Cr2CAs (R-3m); DFT (r2SCAN); volume-normalised absorption cross-section of a small spherical particle in water over 400–700 nm: 12 μm²/μm³; volume-normalised absorption cross-section of a small spherical particle in water over 700–1350 nm: 3.4 μm²/μm³
Cu4Ag (001) surface (No. 12), t_film = 4.1 Å; EAM (force field); γ_surf: 1.6 J/m2
ordered Cd0.5Zn0.5Se0.5S0.5 (No. 156), conduction electrons; HSE06 with spin–orbit coupling; Seebeck coefficient S at T = 900 K and doping concentration 1e+18 cm⁻³: -405 uV/K; Seebeck coefficient S at T = 900 K and doping concentration 1e+19 cm⁻³: -216 uV/K; Seebeck coefficient S at T = 900 K and doping concentration 1e+20 cm⁻³: -76 uV/K
Ag2LiSbS4 (No. 82); DFT (r2SCAN); a-axis lattice constant: 5.776 angstrom; c: 11.17 angstrom; density ρ: 4.212 g/cc; average distance from each atom to its closest neighbor: 2.421 angstrom
CdRb2CsF5 (No. 71); DFT (r2SCAN); volume per atom: 21 A^3/atom
U3ThLi4Se8 (No. 166); DFT (r2SCAN); convex hull distance ΔE_hull: 34 meV per atom; cohesive energy per atom: 4.66 eV/atom; density ρ: 6.84 g/cc; heat of formation with spin-orbit effects included: -1.587 eV/atom
AmIF (No. 129); r2SCAN+rVV10; exfoliation energy normalised by in-plane area: 17.8 meV Å⁻²; energy per atom required to isolate a layer from the bulk: 53 meV per atom; single-layer ionization energy (IE): 3.92 eV
AuSc3C (No. 221); DFT (r2SCAN); imaginary part of the dielectric constant due to interband transitions at 3 eV: 12; imaginary part of the dielectric constant due to interband transitions at 5 eV: 9.6
monoclinic strontium orthosilicate, conduction electrons; r2SCAN with spin–orbit coupling; highest power factor normalised by the relaxation time at room temperature: 2.7 ×10¹⁰ W/(m K² s); highest power factor normalised by the relaxation time at 600 K: 7.5 ×10¹⁰ W/(m K² s); highest power factor normalised by the relaxation time at 900 K: 13 ×10¹⁰ W/(m K² s)
Au7P10I (No. 162); DFT (r2SCAN); Vzz(I): 13.7 ×10²¹ V/m²; I quadrupolar asymmetry parameter ηQ: 0.00; I quadrupolar coupling constant CQ (absolute value): 228 MHz; highest NQR transition frequency for I: 68.3 MHz
YNdNa2Se4 (No. 10); r2SCAN+rVV10 (remark: 4f levels left out); convex hull distance ΔE_hull: 4 meV per atom; density ρ: 4.75 g/cc
InGa7O12 (P-1), Ga vacancy, site 2i at 0.16 0.67 0.05, in the growth that favours it most; r2SCAN with HSE06 band edges; formation energy with the Fermi level at midgap: 5.51 eV
Ca2GaSbO6 (R-3); r2SCAN+rVV10; heat of formation: -2.5 eV/atom
TiSn7O16 (Immm), Nd on Sn's site, site 4i at 0 0 0.25, in the growth that favours it most; r2SCAN with HSE06 band edges (remark: further charges may be stable); formation energy with the Fermi level at midgap: 2.62 eV
ZnK2SiTe4 (No. 15); DFT (r2SCAN); heat of formation: -0.7 eV/atom
ordered Zr0.5Ti0.5Ta6W (No. 202); DFT (PBEsol); volume per atom: 18 A^3/atom